formula  symmetry  system  theory  remark  result
BaRh2O6  P-31m  -  DFT-r2SCAN  With all its spins parallel, the crystal lies 42 meV per spin above this order in r2SCAN, which is far less than in the model. So its spins don't follow the model, and none of these values can be relied on  Neel temperature 214 K; mean field temperature 437 K; Curie Weiss temperature -451 K; magnon bandwidth 346 meV; fastest magnon speed 130 km/s; slowest magnon speed 2.6 km/s
AgMo3O6(PO4)2  P21/m  -  r2SCAN+U  -  electrons per atom (filled shells, O 2p) 4.8; band centre from the valence band top (filled shells, O 2p) -3.84 eV
TaRhIrPt  Pmmm  -  DFT-r2SCAN  -  permittivity at 633 nm (ε1) 28; permittivity at 633 nm (ε2) 28
C12H8CoN8  P-1  -  r2SCAN+rVV10 shifted to the HSE06 gap  -  refractive index at long wavelengths 1.96; electronic permittivity 3.84; refractive index at 589 nm 2.05; birefringence at long wavelengths 0.518; birefringence at 589 nm 0.583; Abbe number 12
ZrSnO4  P-4m2  m/n superlattice, m = 1, n = 1  WC  -  computed band gap 1.96 eV
PdPbSe  Pca21  -  DFT-PBEsol  -  density of states within about 0.4 eV of the Fermi level 0.329 states/eV per atom
PbSnS2  P2_1/c  temperature: 600, bands: hse06, carriers: electrons, doping: 19  r2SCAN's bands fitted to HSE06's (with spin-orbit coupling)  -  band gap of the bands used, in HSE06 with spin-orbit coupling 1.31 eV
Y6AuBi2  P-62m  -  r2SCAN+rVV10  -  site moments (Au) 0.07 μB; site moments (Bi) -0.04 μB
Na3Mn(BO3)(PO4)  P2_1/m  -  DFT-HSE06  -  computed least direct gap 3.66 eV
In2S (diindium sulfide)  Cmcm  -  DFT-r2SCAN  -  lowest optical phonon at the zone centre (negative if imaginary) -36.84 cm⁻¹
HgZnSeS  R3m  evaluated at temperature T = 300 K  r2SCAN+rVV10  -  frequency below which heat is carried (50%) 63 cm-1; frequency below which heat is carried (90%) 109 cm-1
TiIrSi  Pnma  dilute-limit Sc incorporation  DFT-r2SCAN  -  heat of solution of Sc -2.08 eV; heat of solution of Sc at saturation 0.16 eV; change of volume by one atom of Sc 3.9 Å³
AcOAt  P4/nmm  -  r2SCAN shifted to the HSE06 gap + SOC  -  refractive index at long wavelengths 2.23; electronic permittivity 4.96; refractive index at 589 nm 2.33; birefringence at long wavelengths 0.083; birefringence at 589 nm 0.105; Abbe number 16
SrCaCo(PO4)2  P-1  (001) surface, ending in Co over O  r2SCAN+U  -  surface energy 0.63 J/m2
CsTmS2  R-3m  F-for-S substitution, growth conditions most conducive to defect formation  r2SCAN+rVV10 with HSE06 band edges  -  formation energy with Fermi level at valence band top (charge +1) -1.91 eV; formation energy with Fermi level at valence band top (charge 0) 1.05 eV
Ni2Pt2Cu  Immm  -  r2SCAN + SOC  -  orbital moments (spins along b, Ni) 0.034 μB